Computed values

compound & space group & functional & result \\
\hline
CuAu2InSb2 & P-4m2 & PBEsol & unit cell volume (6 atoms) 133.8 Å³ \\
AgAsS & Pnma & MACE-MPA-0 (machine-learned potential) & unit cell volume 293.0 Å³; number of formula units Z 4 \\
K3Pm2TbSe6 & C2/m & r2SCAN+rVV10 & unit cell volume (Z = 2) 709.7 Å³ \\
Au$_8$Al & I4/mmm & r2SCAN+SOC & unit cell volume 306.7 Å³; number of atoms in the cell 18 \\
Ti$_4$P$_3$ & I$\bar{4}$3d & r2SCAN & unit cell volume (Z = 4) 407.1 Å³ \\
Li$_3$Mn$_3$AgO$_6$ & P1 & PBE+U & unit cell volume (26 atoms) 303.7 Å³; volume per atom 11.68 Å³ \\
2H-WSSe & - & MACE-MPA-0+D3(BJ) (machine-learned potential) & unit cell volume (6 atoms) 116.8 Å³; volume per atom 19.46 Å³ \\
Ba$_7$Ga$_3$O$_2$ & Cmmm & r2SCAN & unit cell volume (24 atoms) 758.0 Å³ \\
PbGeO$_2$ & Cmc2$_1$ & MACE-MPA-0 (machine-learned potential) & unit cell volume (Z = 4) 281.5 Å³ \\
V$_2$RhPt & P4/mmm & HISS & unit cell volume (Z = 1) 53.51 Å³; volume per atom 13.38 Å³ \\
monoclinic Mg4SSeTe2 & Cm, No. 8 & PET-OMAD-S (machine-learned potential) & unit cell volume 911.3 Å³; number of formula units Z 4 \\
CuPtCl$_4$ & C2/c & r2SCAN+U+rVV10 & unit cell volume (Z = 4) 553.9 Å³ \\
NiAgIn$_4$ & P4/mmm & HSE06 & unit cell volume (Z = 1) 130.8 Å³ \\
Ag$_3$ClBr$_2$ & P$\bar{3}$m1 & PBE+D4 & unit cell volume 136.0 Å³; number of formula units Z 1 \\
Na2Li2Cu2Se3 & Immm & HSE06 & unit cell volume (Z = 2) 333.5 Å³ \\
Sr9Bi4O3 & I4mm & r2SCAN & unit cell volume (32 atoms) 971.5 Å³ \\